Task: estimate the r²SCAN+rVV10 result for trigonal GeSc4STe6 [P-3m1].
Answer: unit-cell volume 333.8 Å³ and number of atoms in the cell 12